Task: estimate the hybrid DFT (HSE06) result for LuCu2Se2I (R3m).
Answer: unit-cell volume (hexagonal axes) 439.6 Å³, number of atoms in the cell 18 and volume per atom 24.42 Å³